Computed values

formula; space group; method; result
Ag2Mg2SeO6; C2/m; r²SCAN; "Ag 4d electron count per atom (filled states) 9.8; band center ε_4d − E_VBM of occupied Ag states -2.75 eV; Se 4p electron count per atom (filled states) 1.4; band center ε_4p − E_VBM of occupied Se states -7.28 eV; O 2p electron count per atom (filled states) 5.1; band center ε_2p − E_VBM of occupied O states -3.63 eV"
LaScS3; Pnma; r²SCAN; "La 5d electron count per atom (filled states) 1.7; La 4f electron count per atom (filled states) 0.2; band center ε_4f − E_VBM of occupied La states -2.09 eV; Sc 3d electron count per atom (filled states) 1.6; S 3p electron count per atom (filled states) 4.7; band center ε_3p − E_VBM of occupied S states -2.72 eV"
Sc4CoGa; C2/c; r²SCAN; "Sc 3d electron count per atom (filled states) 1.8; centroid of the occupied Sc 3d PDOS (EF = 0) -1.38 eV; Co 3d electron count per atom (filled states) 7.9; centroid of the occupied Co 3d PDOS (EF = 0) -1.92 eV; Ga 4s electron count per atom (filled states) 1.3; centroid of the occupied Ga 4s PDOS (EF = 0) -6.29 eV"
C9H11BBrF4FeO2Sb; P-1; r²SCAN+rVV10; "Fe 3d electron count per atom (filled states) 6.8; band center ε_3d − E_VBM of occupied Fe states -1.09 eV; Sb 5s electron count per atom (filled states) 1.4; band center ε_5s − E_VBM of occupied Sb states -8.37 eV; Sb 5p electron count per atom (filled states) 2.3; band center ε_5p − E_VBM of occupied Sb states -2.53 eV"
Y2CoNi3Si4; P-4m2; r²SCAN; "Si 3p electron count per atom (filled states) 3.0; centroid of the occupied Si 3p PDOS (EF = 0) -3.69 eV"
LaTa2O5N; P1; r²SCAN; "La 5d electron count per atom (filled states) 1.1; band center ε_5d − E_VBM of occupied La states -3.66 eV; La 4f electron count per atom (filled states) 0.2; band center ε_4f − E_VBM of occupied La states -2.57 eV; Ta 5d electron count per atom (filled states) 2.4; band center ε_5d − E_VBM of occupied Ta states -4.22 eV"
C5H6OS2; P21/c; r²SCAN+rVV10; "C 2p electron count per atom (filled states) 2.8; band center ε_2p − E_VBM of occupied C states -5.22 eV; H 1s electron count per atom (filled states) 0.7; band center ε_1s − E_VBM of occupied H states -5.25 eV; O 2p electron count per atom (filled states) 4.6; band center ε_2p − E_VBM of occupied O states -4.05 eV"
Ho3(SeO3)4F; P63mc; r²SCAN; "Ho 5d electron count per atom (filled states) 1.1; band center ε_5d − E_VBM of occupied Ho states -3.47 eV; Se 4p electron count per atom (filled states) 2.1; band center ε_4p − E_VBM of occupied Se states -4.67 eV; O 2p electron count per atom (filled states) 4.9; band center ε_2p − E_VBM of occupied O states -2.48 eV"
ScSnMoO6; P42nm; r²SCAN+U; "Mo 4d electron count per atom (filled states) 3.4; band center ε_4d − E_VBM of occupied Mo states -4.05 eV; O 2p electron count per atom (filled states) 4.9; band center ε_2p − E_VBM of occupied O states -3.00 eV"
PuB2; P6/mmm; r²SCAN; "Pu 6d electron count per atom (filled states) 2.3; centroid of the occupied Pu 6d PDOS (EF = 0) -3.52 eV; Pu 5f electron count per atom (filled states) 5.2; centroid of the occupied Pu 5f PDOS (EF = 0) -1.18 eV; B 2p electron count per atom (filled states) 2.2; centroid of the occupied B 2p PDOS (EF = 0) -3.29 eV"
Ni9Al2As; P4/mmm; r²SCAN; "Ni 3d electron count per atom (filled states) 8.9; centroid of the occupied Ni 3d PDOS (EF = 0) -2.10 eV; Al 3p electron count per atom (filled states) 2.4; centroid of the occupied Al 3p PDOS (EF = 0) -4.41 eV; As 4s electron count per atom (filled states) 1.7; centroid of the occupied As 4s PDOS (EF = 0) -12.59 eV"
Mo2Co3Ir3; P-6m2; r²SCAN; "Mo 4d electron count per atom (filled states) 5.3; centroid of the occupied Mo 4d PDOS (EF = 0) -3.39 eV; Co 3d electron count per atom (filled states) 7.7; centroid of the occupied Co 3d PDOS (EF = 0) -2.27 eV; Ir 5d electron count per atom (filled states) 7.9; centroid of the occupied Ir 5d PDOS (EF = 0) -3.93 eV"
MgPdAgGe; F-43m; r²SCAN; "Pd 4d electron count per atom (filled states) 9.5; centroid of the occupied Pd 4d PDOS (EF = 0) -3.21 eV; Ag 4d electron count per atom (filled states) 9.8; centroid of the occupied Ag 4d PDOS (EF = 0) -5.69 eV; Ge 4s electron count per atom (filled states) 1.7; centroid of the occupied Ge 4s PDOS (EF = 0) -8.69 eV"
Ba4AgIn; P4/mmm; r²SCAN; "Ba 5p electron count per atom (filled states) 6.0; centroid of the occupied Ba 5p PDOS (EF = 0) -14.50 eV; Ag 4d electron count per atom (filled states) 9.9; centroid of the occupied Ag 4d PDOS (EF = 0) -4.73 eV; In 5s electron count per atom (filled states) 1.7; centroid of the occupied In 5s PDOS (EF = 0) -5.01 eV"
MoPt9In2; P4/mmm; r²SCAN; "In 5p electron count per atom (filled states) 2.1; centroid of the occupied In 5p PDOS (EF = 0) -4.86 eV"
Y2CuGe2O8; Cm; r²SCAN+U; "Y 4d electron count per atom (filled states) 1.1; band center ε_4d − E_VBM of occupied Y states -3.07 eV; Cu 3d electron count per atom (filled states) 9.2; band center ε_3d − E_VBM of occupied Cu states -3.16 eV; Ge 4s electron count per atom (filled states) 0.6; band center ε_4s − E_VBM of occupied Ge states -7.24 eV"